[DFT (r2SCAN)] trigonal Fe2Si [P-3m1]: max. atomic moment = 2.83 μ_B, magnetic polarization J = 0.00 T, modulus of the electron spin polarization P(EF) = 0.00 %, energy of the lowest non-ferromagnetic order relative to the ferromagnetic state = -27.2 meV per magnetic atom
[DFT (r2SCAN)] Mo2FeB2 [P4/mbm]: max. atomic moment = 2.55 μ_B, magnetic polarization J = 0.00 T, modulus of the electron spin polarization P(EF) = 0.00 %, energy of the lowest non-ferromagnetic order relative to the ferromagnetic state = -89 meV per magnetic atom